DFT results

With r2SCAN+U, we obtain for Cu3 Mn1 O6 (#14) a second-order elastic constant C11 of 283 GPa, a second-order elastic constant C12 of 119 GPa, a second-order elastic constant C13 of 106 GPa, a second-order elastic constant C22 of 341 GPa, a second-order elastic constant C23 of 121 GPa and a second-order elastic constant C33 of 177 GPa.
Calculations on N1 Ta1 Zr3 (#221) with SG4 yield a softest optical mode frequency at q = 0 (negative if unstable) of 132.7 cm^-1.
With DFT-r2SCAN, we obtain for In2Ga5PSb6 (R3m) (+2.4% uniaxial strain along [0001]) an average strain perpendicular to the loading direction of -0.470 %.
Calculations on hexagonal GaN (10-10) with a bcc Mo (100) overlayer with r2SCAN+rVV10 with HSE06 band edges (remark: this method failed a lab check: a barrier's change between two metals on one substrate) yield an n-SBH of 1.16 eV and a p-SBH of 2.04 eV.
Calculations on B2 Os1 Ta2 (#128) with DFT-r2SCAN yield a bulk resistivity times mean free path along the axis where the product is largest of 19.0 ×10⁻¹⁶ Ω m².
Calculations on a (0001) slab of Ge2 Ni3 (#166) (film thickness 12.2 Å) with DFT-r2SCAN yield a γ_surf of 1.44 J/m^2.
Calculations on cubic Mn3B7O13Br (two-up, one-down spin sequence) with PBEsol0 yield a largest on-site spin moment of 4.187 Bohr magnetons and an energy difference ΔE with respect to the FM-initialised solution of -0.276 meV per Mn atom.
Calculations on K2NbF7 (potassium heptafluoroniobate) (#14) with DFT-r2SCAN yield a bandgap pressure coefficient αP of 3.2 meV/GPa, a theoretical ∂Eg/∂(ln V) of -0.09 eV, a theoretical logarithmic volume derivative of the minimum direct bandgap of -0.09 eV and a K of 27.6 GPa.
With rev-vdW-DF2, we obtain for Bi3 S2 Sb1 Te4 (#160) a hole effective mass (harmonic mean over directions) of 0.240 m₀.
Calculations on In1 Pd4 Pt2 (#12) with DFT-r2SCAN yield a DOS at EF with SOC of 0.76 per eV per atom.
Calculations on Fe4 Ta1 Ti1 (#216) with DFT-r2SCAN yield a DOS(EF) of 0.66 per eV per atom.
With PET-OMat-S (machine-learned potential), we obtain for C1 N1 Nb1 Ta1 (#157) a softest optical mode frequency at q = 0 (negative if unstable) of 140.0 cm^-1.
With r2SCAN+rVV10 with HSE06 band edges, we obtain for a beryllium-on-aluminum substitution (Be_Al) in MgAl2S4 (magnesium thioaluminate) (#166) (defect formation energy minimized over growth conditions) (remark: further charges may be stable) a defect formation enthalpy with the Fermi energy at midgap of -0.03 eV.
With r2SCAN+U, we obtain for Mn2 O7 Si2 (#63) a mean atoms-in-molecules (AIM) basin volume for Mn of 9.0 Å^3, a mean atoms-in-molecules (AIM) basin volume for Si of 2.8 Å^3 and a mean atoms-in-molecules (AIM) basin volume for O of 15.3 Å^3.
With r2SCAN+rVV10 with HSE06 band edges, we obtain for hexagonal CdSe (11-20) with an orthorhombic Y4C5 (110) overlayer (remark: this method failed a lab check: a barrier's change between two metals on one substrate) an n-SBH of -0.27 eV and a p-SBH of 1.73 eV.
Calculations on Ba1 O6 S2 Sr1 (#15) with r2SCAN shifted to the HSE06 gap yield a refractive index n for 589 nm light polarised at 29° to the c axis of 1.68, an index of refraction at 47° to the a-axis for a wavelength of 589 nm of 1.77 and a n (E ∥ b, λ = 589 nm) of 1.78.